DFT results

AsAu2Ba6I3 (space group #12)
functional: r2SCAN+rVV10
unit-cell volume: 987.6 Å³
number of atoms in the cell: 24

GeLa3Pd3 (space group #44)
functional: PBEsol
unit-cell volume (14 atoms): 333.3 Å³

Hf2O8SiZr (space group #25)
functional: PBEsol
unit-cell volume: 125.3 Å³
number of formula units Z: 1
volume per atom: 10.44 Å³

NiPt (space group #221)
functional: PBE
unit-cell volume: 26.60 Å³
number of formula units Z: 1
volume per atom: 13.30 Å³

L12 Co3Ti
functional: EAM (force field)
unit-cell volume (4 atoms): 50.50 Å³

As3GaIn2 (space group #8)
functional: PBEsol
unit-cell volume (Z = 2): 315.6 Å³
volume per atom: 26.30 Å³

CsCd4N2As (space group P4/mmm)
functional: r²SCAN
unit-cell volume (Z = 1): 181.1 Å³

half-Heusler NiSiTi
functional: PBEsol
unit-cell volume (Z = 4): 167.9 Å³
volume per atom: 13.99 Å³

RhZr3 (space group #223)
functional: AM05
unit-cell volume (Z = 2): 153.9 Å³
volume per atom: 19.23 Å³

AsLiMn2O6 (space group #1)
functional: r2SCAN+U
unit-cell volume: 200.8 Å³
number of formula units Z: 2

MnCu2Al Heusler alloy (space group Fm-3m)
functional: PBEsol
unit-cell volume (16 atoms): 199.9 Å³

C2H6I5SeTa (space group #36)
functional: r2SCAN+D3(BJ)
unit-cell volume: 1488 Å³
number of atoms in the cell: 60

AlLuO3 (space group #160)
functional: PBE
unit-cell volume (hexagonal axes, Z = 3): 175.3 Å³

CoNiSe4 (space group #14)
functional: r²SCAN
unit-cell volume (Z = 2): 211.4 Å³

wurtzite InN
functional: r²SCAN
unit-cell volume (4 atoms): 62.36 Å³

cubic CdS (space group #216)
functional: MACE-MPA-0 (machine-learned potential)
unit-cell volume (8 atoms): 210.4 Å³